When orthorhombic Ca1 Cu1 O6 Pt2 in Cmmm, #65 (temperature: 300, mass of: Cu, mass: 195.0) is calculated with Boltzmann equation in r2SCAN, with Cu's mass set to 195 (remark: without scattering by spins), the lattice thermal conductivity along b at 300 K by the Boltzmann equation in r2SCAN, with one element's mass changed is 22.77 W/(m K) and the lattice thermal conductivity along c at 300 K by the Boltzmann equation in r2SCAN, with one element's mass changed is 44.31 W/(m K).